First-principles data

1. Ga₃Ge₂O₁₄Sr₃Ta (P321), n-type conduction: HSE06 + spin-orbit coupling S at carrier concentration 1e+18 cm⁻³ and T = 300 K -393 μV/K, S at carrier concentration 1e+19 cm⁻³ and T = 300 K -203 μV/K, S at carrier concentration 1e+20 cm⁻³ and T = 300 K -64 μV/K
2. ordered Cd₀.₂₅Zn₀.₇₅Se (Amm2), p-type conduction: HSE06 + spin-orbit coupling S at carrier concentration 1e+18 cm⁻³ and T = 300 K 460 μV/K, S at carrier concentration 1e+19 cm⁻³ and T = 300 K 272 μV/K, S at carrier concentration 1e+20 cm⁻³ and T = 300 K 129 μV/K, S at carrier concentration 1e+21 cm⁻³ and T = 300 K 44 μV/K
3. barium lanthanum gold oxide BaLaAuO₃ (Cmcm), n-type conduction: r2SCAN + spin-orbit coupling S at carrier concentration 1e+18 cm⁻³ and T = 300 K -593 μV/K, S at carrier concentration 1e+19 cm⁻³ and T = 300 K -394 μV/K, S at carrier concentration 1e+20 cm⁻³ and T = 300 K -197 μV/K, S at carrier concentration 1e+21 cm⁻³ and T = 300 K -35 μV/K
4. BiMgTeO6 (P-31c), electrons: HSE06 + spin-orbit coupling S at carrier concentration 1e+18 cm⁻³ and T = 300 K 6 μV/K, S at carrier concentration 1e+19 cm⁻³ and T = 300 K 5 μV/K, S at carrier concentration 1e+20 cm⁻³ and T = 300 K 2 μV/K, S at carrier concentration 1e+21 cm⁻³ and T = 300 K -26 μV/K
5. tantalum telluride TaTe₄ (P4/mcc), n-type conduction: r2SCAN + spin-orbit coupling (remark: The undoped crystal's own electrons and holes change the coefficient by 10 μV/K or more up to 10²¹ per cm³ at 300 K, up to 10²¹ at 600 K and up to 10²¹ at 900 K, and the second set's often at heavier doping and lower temperature too. Those values hang on the overlap, and on giving electrons and holes the same relaxation time. r2SCAN can close a real gap. HSE06 gives these bands no gap) S at carrier concentration 1e+18 cm⁻³ and T = 300 K -6 μV/K, S at carrier concentration 1e+19 cm⁻³ and T = 300 K -6 μV/K, S at carrier concentration 1e+20 cm⁻³ and T = 300 K -6 μV/K, S at carrier concentration 1e+21 cm⁻³ and T = 300 K -5 μV/K
6. BaHIO (Pnma), n-type conduction: r2SCAN + spin-orbit coupling S at carrier concentration 1e+18 cm⁻³ and T = 300 K -470 μV/K, S at carrier concentration 1e+19 cm⁻³ and T = 300 K -278 μV/K, S at carrier concentration 1e+20 cm⁻³ and T = 300 K -116 μV/K, S at carrier concentration 1e+21 cm⁻³ and T = 300 K -38 μV/K
7. antiperovskite CInNd₃, n-type conduction: r2SCAN + spin-orbit coupling (remark: The undoped crystal's own electrons and holes change the coefficient by 10 μV/K or more up to 10²¹ per cm³ at 300 K, up to 10²¹ at 600 K and up to 10²¹ at 900 K, and the second set's often at heavier doping and lower temperature too. Those values, of which some even have their sign reversed, hang on the overlap, and on giving electrons and holes the same relaxation time. r2SCAN can close a real gap. In the DFT code and without spin-orbit coupling, HSE06 gives these bands no gap) S at carrier concentration 1e+18 cm⁻³ and T = 300 K 13 μV/K, S at carrier concentration 1e+19 cm⁻³ and T = 300 K 12 μV/K, S at carrier concentration 1e+20 cm⁻³ and T = 300 K 7 μV/K, S at carrier concentration 1e+21 cm⁻³ and T = 300 K -32 μV/K
8. calcium silver palladium fluoride CaAg₂PdF₆ (C2/m), n-type conduction: r2SCAN + spin-orbit coupling (remark: The undoped crystal's own electrons and holes change the coefficient by 10 μV/K or more up to 10¹⁸ per cm³ at 900 K, and the second set's often at heavier doping and lower temperature too. Those values hang on the gap, and on giving electrons and holes the same relaxation time. r2SCAN usually makes a gap too narrow. HSE06 gives these bands a gap of 3.35 eV; The electrons are so heavy that they may hop rather than move in bands, which the calculation assumes) S at carrier concentration 1e+18 cm⁻³ and T = 300 K -814 μV/K, S at carrier concentration 1e+19 cm⁻³ and T = 300 K -616 μV/K, S at carrier concentration 1e+20 cm⁻³ and T = 300 K -417 μV/K, S at carrier concentration 1e+21 cm⁻³ and T = 300 K -217 μV/K